DFT results

compound; space group; case; method; result
CoPd7; I4/mmm; -; DFT-PBEsol; "near-Fermi-level density of states (DOS, window half-width ≈ 0.2 eV) 1.451 states/eV per atom; spin polarization near the Fermi level -46.69 %; shear modulus (VRH average) 72.67 GPa; Young's modulus (Voigt–Reuss–Hill average) 194.9 GPa; C11 258.9 GPa; C12 179.3 GPa"
VRhSb; F-43m; at 7.5 GPa; DFT (LDA); "near-Fermi-level density of states (DOS, window half-width ≈ 0.2 eV) 0.854 states/eV per atom; average band velocity magnitude at E_F 1.830 10⁵ m/s; spin polarization near the Fermi level 95.68 %; maximum spin magnetic moment on a single atom 0.995 μ_B"
Pt5Sn; P-62m; -; DFT-HSE06; "near-Fermi-level density of states (DOS, window half-width ≈ 0.2 eV) 0.478 states/eV per atom; shear modulus (VRH average) 42.65 GPa; Young's modulus (Voigt–Reuss–Hill average) 120.8 GPa; C11 323.9 GPa; C12 216.4 GPa; C13 187.3 GPa"
rocksalt ScAs(0 0 1) surface; Fm-3m; 16.2 Å slab; DFT-r2SCAN; near-Fermi-level density of states (DOS, window half-width ≈ 0.2 eV) 0.088 states/eV per atom